r²SCAN+rVV10 run on Mg5In3 [Fmmm], (001) surface finished: surface energy = 0.76 J/m²
HSE06 with spin–orbit coupling run on MgHgSe2 [Cm] finished: undoped Seebeck coefficient (best conducting, 900 K) = -463 μV/K, undoped Seebeck coefficient (second, 900 K) = -692 μV/K, undoped Seebeck coefficient (third, 900 K) = -678 μV/K
HSEsol run on LuSc22MoSe24S24 [P1, #1] finished: volume = 20.9 Å³ per atom
DFT (r2SCAN) run on LuP3O9 [Cc, #9] finished: formation energy = -2.71 eV per atom
hybrid DFT (HSE06) run on Si2N2O [Cmc21], vacancy of O next to a vacancy of Si (remark: v_O–v_Si(-3) may not be converged) finished: net spin moment (charge -3) = 1 μB
DFT (r2SCAN) run on TiWC [P21/c, #14] finished: electrons per atom (filled shells, Ti 3d) = 2.8, band centre from the Fermi level (filled shells, Ti 3d) = -2.39 eV, electrons per atom (filled shells, W 5d) = 4.8, band centre from the Fermi level (filled shells, W 5d) = -3.32 eV, electrons per atom (filled shells, C 2p) = 3.3, band centre from the Fermi level (filled shells, C 2p) = -4.87 eV
hybrid DFT (HSE06) run on 2H-MoS2 [P63/mmc], F on S's site next to N on S's site finished: binding energy (positive if they attract) (Fermi level at the valence band's top) = 0.75 eV, binding energy (positive if they attract) (Fermi level at mid-gap) = 0.87 eV, binding energy (positive if they attract) (Fermi level at the conduction band's bottom) = 0.40 eV, binding energy (positive if they attract) (between neutral defects) = 1.31 eV
r²SCAN+rVV10 run on SbI2Cl [Imm2, #44] finished: energy above hull = 39 meV/atom, cohesive energy = 2.32 eV/atom, density = 4.43 g/cm³, formation energy with spin-orbit coupling = -0.559 eV/atom